PBEsol gives lead mercury telluride (PbHgTe2) [R-3m] a cell volume V (hexagonal axes, Z = 3) of 360.7 Å³ and a volume per atom of 30.06 Å³. r2SCAN gives silver copper gallium fluoride (Ag2CuGaF6) [C2/m] a cell volume V (20 atoms) of 270.6 Å³.